Calculated properties

At the DFT-r2SCAN level, SrGd2F8 [C2/m] shows a net magnetization of 0.00 Bohr magnetons per atom.
At the r2SCAN+U level, Ni2MnTi3As6O24 [R3] (remark: the magnetic order is undecided) shows a net magnetization of 0.03 Bohr magnetons per atom.
According to DFT-r2SCAN, Fe3MnP4 [Pm] has a net magnetization of 0.00 Bohr magnetons per atom.
At the DFT-r2SCAN level, ReRb2Cl6 [Fm-3m] (remark: not the ground state) shows a net magnetization of 0.33 Bohr magnetons per atom.
At the r2SCAN+U level, In2Fe4O9 [R-3c] shows a net magnetization of 0.00 Bohr magnetons per atom.
According to DFT-PBEsol, the Cu3NiCo2(11-20) surface [P3m1] (slab thickness = 3.7 Å) has a net magnetization of 0.72 Bohr magnetons per atom.
At the vdW-DF2 level, VSn2PtTe8 [P3m1] shows a net magnetization of 0.13 Bohr magnetons per atom.
According to PBEsol+SOC, BaMo2O4 [Imma] has a net magnetization of 0.00 Bohr magnetons per atom.